Calculated properties

r2SCAN-L predicts that tetragonal Cu4Rh2La (I4/mmm, no. 139) has a conventional cell volume of 216.4 Å³ and a number of atoms in the cell of 14.
r2SCAN gives GaH2F (P4/mmm) a volume of the conventional unit cell of 46.03 Å³ and a number of formula units Z of 1.
PET-OMat-S+D3(BJ) (machine-learned potential) predicts that monoclinic ordered In0.5Ga0.5As (Cm, no. 8) has a cell volume of 206.3 Å³, a number of atoms in the cell of 8 and a volume per atom of 25.78 Å³.
PET-OMAD-S (machine-learned potential) predicts that hexagonal Sn2S (P63/mmc, no. 194) has a unit-cell volume of 141.7 Å³ and a number of atoms in the cell of 6.
r2SCAN predicts that monoclinic Mn2Eu5O12 (C2/m, no. 12) has a cell volume V of 500.1 Å³, a number of formula units Z of 2 and a volume per atom of 13.16 Å³.
r2SCAN+D3(BJ) gives monoclinic RhNaK2I4Br2 (C2/m, no. 12) a volume of the unit cell (20 atoms) of 706.6 Å³ and a volume per atom of 35.33 Å³.
MACE-MPA-0+D3(BJ) (machine-learned potential) predicts that AlInSi2O6 (P312) has a conventional cell volume of 134.7 Å³ and a number of formula units Z of 1.
r2SCAN gives tetragonal InZn3Ag12 (P4/mmm, no. 123) a volume of the conventional unit cell (16 atoms) of 271.2 Å³ and a volume per atom of 16.95 Å³.
r2SCAN+rVV10 gives rhombohedral Bi4Y5NaK2Se2 (R-3m, no. 166) a conventional cell volume (hexagonal axes, Z = 3) of 1446 Å³ and a volume per atom of 34.43 Å³.
PBE gives orthorhombic WHfO4 (Pmn21, no. 31) a volume of the unit cell (Z = 2) of 146.3 Å³.
SCAN+rVV10 predicts that trigonal SnZrS2Te2 (P3m1, no. 156) has a unit cell volume of 164.7 Å³ and a number of atoms in the cell of 6.
r2SCAN predicts that Zr2GeN (P63/mmc) has a volume of the conventional unit cell (8 atoms) of 126.9 Å³.
r2SCAN predicts that tetragonal Ru3Nb2La (P4/mmm, no. 123) has a cell volume of 107.9 Å³ and a number of formula units Z of 1.
MS2 predicts that CuAu-ordered Ga0.5Al0.5N (P-4m2, no. 115) has a conventional cell volume (4 atoms) of 44.54 Å³.
PET-OMat-S (machine-learned potential) predicts that cubic InLa3C (Pm-3m, no. 221) has a volume of the unit cell of 144.0 Å³ and a number of formula units Z of 1.
r2SCAN gives orthorhombic Ge2Sn5C (Pmm2, no. 25) a conventional cell volume of 213.2 Å³ and a number of formula units Z of 1.
PET-OMat-S (machine-learned potential) predicts that rhombohedral ordered Cd0.5Hg0.5S (R3m, no. 160) has a cell volume V (hexagonal axes) of 318.6 Å³ and a number of atoms in the cell of 12.
PET-OMAD-S (machine-learned potential) predicts that Pt5Si (P-1) has a cell volume V of 88.36 Å³ and a number of formula units Z of 1.
r2SCAN+rVV10 gives monoclinic Al5LiTe8 (C2, no. 5) a conventional cell volume of 865.5 Å³ and a number of formula units Z of 2.
HSE06 predicts that Cu2Al (Cmc21) has a cell volume (Z = 4) of 158.3 Å³.
r2SCAN+rVV10 gives PbTi2O6 (Pbcn) a conventional cell volume (Z = 4) of 401.8 Å³.
r2SCAN-L gives cubic antiperovskite AlLa3N a volume of the unit cell of 131.8 Å³ and a number of atoms in the cell of 5.
PET-OMAD-S (machine-learned potential) predicts that monoclinic Cd4AsP7 (P2, no. 3) has a volume of the conventional unit cell of 265.3 Å³ and a number of formula units Z of 1.
revPBE gives trigonal ZnSiN2 (P3m1, no. 156) a unit-cell volume (Z = 1) of 43.88 Å³.